DFT results

Crystal & Symmetry & Method & Result \\
\hline
Li2ZnGeO4 & Pc & hybrid DFT (HSE06) & unit cell volume 173.9 Å³; number of formula units Z 2 \\
Ni2In3 & P-3m1 & DFT (r2SCAN) & cell volume 88.01 Å³; number of formula units Z 1; volume per atom 17.60 Å³ \\
CaCuZnAl & R3m & PET-MAD-S 1.6 (machine-learned potential) & cell volume V (hexagonal axes, 12 atoms) 240.2 Å³ \\
SrCaFe2As3P & Pm & DFT (r2SCAN) & conventional cell volume 333.0 Å³; number of formula units Z 2; volume per atom 20.81 Å³ \\
RhIn2 & I4/mcm & optB88-vdW & cell volume (12 atoms) 249.4 Å³ \\
C16H10N4O4 & P-1 & r²SCAN+rVV10 & cell volume (Z = 2) 718.8 Å³ \\
SrAu3Si & I4mm & DFT (r2SCAN) & conventional cell volume (Z = 2) 213.1 Å³ \\
Hg4Se3Te & R3m & Stillinger-Weber (force field) & volume of the unit cell (hexagonal axes) 707.1 Å³; number of atoms in the cell 24; volume per atom 29.46 Å³ \\